Compound; Space group; Theory; Total spin moment [μB/formula unit]
SrCa3IrO6; C2; r2SCAN; 0.00